DFT results

[r²SCAN+rVV10] Y5BiSb4 [R-3m, No. 166]: N_4d(E_F) of Y in states/(eV·Y atom) = 0.15, N_6s(E_F) of Bi in states/(eV·Bi atom) = 0.00, N_6p(E_F) of Bi in states/(eV·Bi atom) = 0.13, N_5s(E_F) of Sb in states/(eV·Sb atom) = 0.00, N_5p(E_F) of Sb in states/(eV·Sb atom) = 0.083